Calculated properties

Crystal  Space group  Method  Result
BC8 elemental silicon  -  Tersoff (force field)  cell volume 293.3 Å³; number of atoms in the cell 16
K3CdH5  I4/mcm, #140  PBEsol+D3  cell volume (Z = 4) 630.9 Å³
Co3PdO6  P2/m  r²SCAN  cell volume (10 atoms) 97.30 Å³; volume per atom 9.730 Å³
Y2FeAl3  R-3m, #166  PET-OMat-S (machine-learned potential)  cell volume (hexagonal axes, Z = 3) 343.2 Å³; volume per atom 19.07 Å³
Mg4SSe3  P3m1, #156  PET-OMat-S (machine-learned potential)  cell volume 207.5 Å³; number of formula units Z 1
cadmium(II) telluride (CdTe)  P6_3/mmc, #194  PET-MAD-S 1.6 (machine-learned potential)  cell volume (Z = 2) 114.3 Å³
MgTiAuLi  F-43m, #216  r²SCAN  cell volume (16 atoms) 259.0 Å³
RuNi2Ga  P4/mmm, #123  LDA  cell volume 46.42 Å³; number of atoms in the cell 4
TaRhZn2  Cmm2, #35  r2SCAN+SOC  cell volume 118.1 Å³; number of atoms in the cell 8; volume per atom 14.76 Å³
hafnium germanate (HfGeO4)  P-4m2, #115  SevenNet-0 (machine-learned potential)  cell volume 65.11 Å³; number of formula units Z 1; volume per atom 10.85 Å³
Li2Cu2SiTe3Se  Pmn2_1, #31  r²SCAN  cell volume (18 atoms) 417.8 Å³
La3SnN2  I4/mmm, #139  PET-OMat-S (machine-learned potential)  cell volume (Z = 2) 295.7 Å³
tetragonal barium tungsten oxide  -  AM05  cell volume (Z = 4) 404.6 Å³
Ag3Au5  Amm2, #38  PET-OMAD-S (machine-learned potential)  cell volume (Z = 2) 269.4 Å³
TlF  P4/nmm  r2SCAN+rVV10  cell volume 81.35 Å³; number of formula units Z 2
CrB-type ZrNi  -  r2SCANh  cell volume 131.5 Å³; number of formula units Z 4
CaY2Te7  Cmmm, #65  r2SCAN+rVV10  cell volume (20 atoms) 621.2 Å³; volume per atom 31.06 Å³
Cd2SSe  P3m1  PET-OMat-S (machine-learned potential)  cell volume (8 atoms) 223.9 Å³
Na3Ag2NiO4  Pmn2_1, #31  PBE+U  cell volume (Z = 2) 283.0 Å³
CaZn2  Imma  r²SCAN  cell volume (12 atoms) 247.4 Å³
Mg3Hg3SeS5  Cm, #8  AM05  cell volume 602.2 Å³; number of formula units Z 2; volume per atom 25.09 Å³
Zn3AlAs3  P4/nmm, #129  r2SCAN+rVV10  cell volume 288.3 Å³; number of atoms in the cell 14
cubic tungstic oxide  -  PBEsol  cell volume (4 atoms) 54.33 Å³
Na4IrO4  I4/m, #87  PBE  cell volume (Z = 2) 244.2 Å³